Calculated properties

formula, space group, theory, result
SnLa₃O, C2/m, r2SCAN+rVV10, distance to the convex hull 67 meV atom⁻¹; E_coh per atom 5.46 eV per atom; electronic density of states at the Fermi level N(EF) 0.59 per eV per atom; band-structure Sommerfeld coefficient γ_band 6.90 mJ/(mol K²); mass density 6.62 g/cc; energy of formation including the spin-orbit interaction -1.658 eV per atom
Rb5Au2I, I4/mcm, r²SCAN, distance to the convex hull 50 meV atom⁻¹; E_coh per atom 2.03 eV per atom; electronic density of states at the Fermi level N(EF) 0.62 per eV per atom; band-structure Sommerfeld coefficient γ_band 11.68 mJ/(mol K²); mass density 4.32 g/cc; energy of formation including the spin-orbit interaction -0.533 eV per atom
MoTa₂V₃C₆, P4mm, PBEsol+DMFT, Sommerfeld coefficient 15.31 mJ/(mol K²)
LaBO₃, Pnma, "a learned potential, harmonic, on a structure that the potential relaxed and DFT didn't", "ω_upper/ω_lower of the lowest phonon gap (MLIP, 1 if none) 1.56; MLIP zero-point energy E_ZPE 92.5 meV atom⁻¹; vibrational entropy at 298 K from a machine-learning potential 88.5 J/(mol K)"